At the DFT (PBEsol) level, C1 Ge2 Mo1 W1 Y2 (space group Cm) shows a volume of the unit cell of 247.1 Å³ and a number of atoms in the cell of 14.

According to GFN1-xTB (tight binding), Al3 As4 Ga1 (space group P-43m) has a volume of the unit cell of 177.8 Å³ and a number of formula units Z of 1.

At the r2SCAN meta-GGA level, Cr1 Ir5 (space group Cmmm) shows a cell volume V (Z = 2) of 167.2 Å³.

At the r2SCAN meta-GGA level, As2 B1 In2 N1 (space group P3m1) shows a cell volume V (Z = 1) of 114.3 Å³.

According to HSE06 hybrid DFT, ordered MgAs0.5P1.5 (space group C2) has a unit-cell volume of 265.3 Å³, a number of atoms in the cell of 12 and a volume per atom of 22.11 Å³.

At the r2SCAN meta-GGA level, Co5GaSb2 (space group P63mc) shows a unit-cell volume (Z = 2) of 238.4 Å³.

According to EAM (force field), Al1 Cu4 Ni2 (space group R3m) has a volume of the unit cell (hexagonal axes) of 254.8 Å³ and a number of formula units Z of 3.

According to DFT (PBEsol), Pb2ZrTiO6 (space group P4/mmm) has a cell volume (10 atoms) of 131.7 Å³.

At the MS-PBEl level, P1 Si2 Ti6 (space group P-62m) shows a cell volume V of 138.9 Å³ and a number of formula units Z of 1.

According to DFT (PBEsol), NaYS2 (sodium yttrium sulfide) (space group R-3m) has a volume of the conventional unit cell (hexagonal axes) of 264.7 Å³ and a number of atoms in the cell of 12.

According to HSE06 hybrid DFT, O5 Sc2 Sn1 (space group Cmc21) has a unit cell volume (Z = 4) of 377.0 Å³.

At the r2SCAN meta-GGA level, Nb1 Ni1 Ti1 (space group Ima2) shows a unit cell volume of 180.6 Å³ and a number of formula units Z of 4.

At the HSE06 hybrid DFT level, Hf1 In2 O7 Si1 (space group Cm) shows a unit cell volume of 298.8 Å³ and a number of formula units Z of 2.

According to vdW-DF-cx, Ge1 Mg6 Sb1 (space group P4/nmm) has a cell volume V of 383.4 Å³ and a number of atoms in the cell of 16.

At the HSE06 hybrid DFT level, vuorelainenite (MnV2O4) shows a unit cell volume (56 atoms) of 616.0 Å³.

At the PET-MAD-S 1.6 (machine-learned potential) level, Pb2 S1 Te1 (space group P4/mmm) shows a conventional cell volume of 124.4 Å³ and a number of formula units Z of 1.

According to PET-OMat-S (machine-learned potential), Cd1 Se2 Te2 Zn3 (space group R3m) has a unit cell volume (hexagonal axes) of 675.8 Å³ and a number of formula units Z of 3.

According to r2SCAN meta-GGA, As2 Ni1 Sr2 (space group C2/m) has a unit cell volume of 489.0 Å³ and a number of atoms in the cell of 20.

According to MACE-MPA-0 (machine-learned potential), As1 Mo2 Ni1 (space group P21/m) has a cell volume V (Z = 2) of 111.4 Å³.

At the DFT (PBEsol) level, Ge1 Pd1 Y2 (space group P21/m) shows a unit cell volume of 177.9 Å³ and a number of formula units Z of 2.

According to optB86b-vdW, Sn2GeAs2 (space group R-3m) has a conventional cell volume (hexagonal axes) of 357.4 Å³ and a number of formula units Z of 3.

According to r2SCAN meta-GGA, HgZnSSe (space group P3m1) has a unit cell volume of 96.74 Å³, a number of atoms in the cell of 4 and a volume per atom of 24.18 Å³.

At the PET-OMat-S (machine-learned potential) level, L12 SnNi3 (space group Pm-3m) shows a cell volume of 51.61 Å³, a number of formula units Z of 1 and a volume per atom of 12.90 Å³.

At the DFT (PBE) level, AgAl (space group R-3m) shows a cell volume (hexagonal axes) of 101.5 Å³, a number of formula units Z of 3 and a volume per atom of 16.92 Å³.